Compound	Space group	Case	Theory	Remark	Result	lab value
ZrCoGe	No. 62	uniaxial [010] strain of +2%, laterally clamped	HSE06	-	density of states within about 0.4 eV of the Fermi energy 0.464 states/eV per atom; ΔE vs. the undeformed cell 5.193 meV/atom; longitudinal stress in uniaxial tension (+) or compression (−) 5.462 GPa	-
MnZn	No. 123	moments aligned ↑↑↓	mBEEF	-	density of states within about 0.4 eV of the Fermi energy 0.764 states/eV per atom; spin polarization around the Fermi energy -32.09 %; maximum spin magnetic moment on a single atom 4.026 μ_B	Mn0.50Zn0.50 (alloy, β1, CsCl type, Pm-3m): ordered moment 3.4 μB (for Mn, canted, total Mn moment, neutron diffraction)
Hf2Zr3N5	No. 139	Va_Zr[0] center (site 1 of 2), 50-atom supercell	PBEsol	-	density of states within about 0.4 eV of the Fermi energy 0.266 states/eV per atom	-
Y6In2GaP3	No. 12	+1% (010) biaxial strain, out-of-plane dimension fixed	PBEsol	-	density of states within about 0.4 eV of the Fermi energy 0.504 states/eV per atom; ΔE vs. the undeformed cell 2.394 meV/atom; mean biaxial stress (tension positive) 1.480 GPa	-
rock salt InN	No. 225	-	PBEsol	doubtful: the average over energy may be far from the value at the Fermi level itself, and can even change the other way	density of states within about 0.4 eV of the Fermi energy 0.143 states/eV per atom	-
Ta2Nb5	No. 12	Nb_Ta[0] center, 28-atom supercell	HSE12s	-	density of states within about 0.4 eV of the Fermi energy 1.157 states/eV per atom	-
Ni2AlO4	No. 141	Zn_Al center, 1 out of 4	r²SCAN+rVV10	-	density of states within about 0.4 eV of the Fermi energy 0.383 states/eV per atom; spin polarization around the Fermi energy 96.69 %; net spin magnetisation per cell 11 μ_B; maximum spin magnetic moment on a single atom 1.302 μ_B	-
Ca2Rh4InSb3	No. 21	Cd_Sb center (5-fold site), 1 out of 9	HSE06	-	density of states within about 0.4 eV of the Fermi energy 0.443 states/eV per atom	-
CaAgCuSi2	No. 22	-	HSE06	-	density of states within about 0.4 eV of the Fermi energy 0.250 states/eV per atom; maximum phonon frequency at Γ (simulation cell) 446.1 cm^-1	-
Sc3IrZn2	I4/mmm	I4/mmm order with 67% unlike pairs	SCAN	-	density of states within about 0.4 eV of the Fermi energy 0.523 states/eV per atom	-
CaMn2NAs	No. 63	-	mBEEF	not the ground state	density of states within about 0.4 eV of the Fermi energy 0.599 states/eV per atom; spin polarization around the Fermi energy 8.71 %; maximum spin magnetic moment on a single atom 1.999 μ_B	-
NbV3Se10	No. 1	-	r2SCAN	-	density of states within about 0.4 eV of the Fermi energy 0.571 states/eV per atom; excess enthalpy over a mechanical mixture of C2/c Nb2Se5 and C2/c V2Se5 130.0 meV/atom	-